cubic Y2RhPd in Fm-3m, cubic / MS2 / conventional cell volume 328.2 Å³ / number of atoms in the cell 16 / volume per atom 20.52 Å³